Simulation summary

formula & symmetry & system & method & result \\
\hline
trigonal NaCa2N & P-3m1, #164 & - & r²SCAN+rVV10, harmonic, at constant volume & constant-volume heat capacity at 298 K (r2SCAN, harmonic approximation) 90.0 J/(mol K) \\
tetragonal CaPdAs & I41md, #109 & - & DFT-r2SCAN & ΔE_hull 0.0 meV/atom; cohesive energy 4.08 eV per atom; N(E_F) 0.32 per eV per atom; Sommerfeld constant without mass enhancement 2.25 mJ/(mol K²); mass per unit volume 5.74 g/cm³ \\
tetragonal Ti5Mn4Co & P4/mmm, #123 & (110) slab, 4.2 Å thick film & PBEsol+DMFT & Sommerfeld coefficient 145.9 mJ/(mol K²) \\
BaSr4Al5Sn & P-6m2 & - & DFT-r2SCAN & ΔE_hull 30 meV/atom; cohesive energy 3.17 eV per atom; N(E_F) 0.38 per eV per atom; Sommerfeld constant without mass enhancement 9.7 mJ/(mol K²); mass per unit volume 3.75 g/cm³; formation energy with SOC -0.401 eV per atom \\